Calculated properties

Pd2VGe (P63/mmc); r2SCAN; cell volume V 126.9 Å³; number of atoms in the cell 8
Co2NbGa (Fm-3m); PBE; cell volume V 211.7 Å³; number of formula units Z 4
CdI2-type stannic selenide; PBEsol; cell volume V 77.73 Å³; number of formula units Z 1
Hf3Zr3AuSn (R3); r2SCAN; cell volume V (hexagonal axes, Z = 3) 508.0 Å³
C2Br4S2 (P21/c); rVV10; cell volume V (Z = 2) 392.3 Å³
Li4MoFe3P4 (Amm2); SevenNet-l3i5 (machine-learned potential); cell volume V (24 atoms) 340.4 Å³
Sr2NbSnO6 (P4/mmm); MACE-MPA-0 (machine-learned potential); cell volume V 139.0 Å³; number of atoms in the cell 10
LaRu2SiGeN (I4mm); HISS+SOC; cell volume V 196.1 Å³; number of atoms in the cell 12; volume per atom 16.34 Å³